Calculated properties

compound	symmetry	method	result
ordered FrAuSe₀.₂₅S₀.₇₅	#44	PBEsol	conventional cell volume 836.7 Å³; number of atoms in the cell 24
Bi₂Hf₂₄Zr₁₁Ge₁₁O₉₆	#1	r2SCAN	conventional cell volume (Z = 1) 1587 Å³; volume per atom 11.02 Å³
In₅ScN₆	#146	GFN1-xTB (tight binding)	unit cell volume (hexagonal axes) 522.7 Å³; number of atoms in the cell 36
Ca₃Mn₂Ag₂Bi₄	#5	r²SCAN+rVV10	unit cell volume (Z = 2) 600.8 Å³
AgAl	#198	r2SCAN	unit cell volume 132.8 Å³; number of formula units Z 4
CoPdGe	P-62m	PBE	unit cell volume (9 atoms) 123.8 Å³
Ba₃PbO₄	#38	r²SCAN+D3(BJ)	cell volume 325.2 Å³; number of atoms in the cell 16
NaMnCrO₄	#11	r²SCAN+rVV10	unit cell volume (14 atoms) 157.9 Å³; volume per atom 11.28 Å³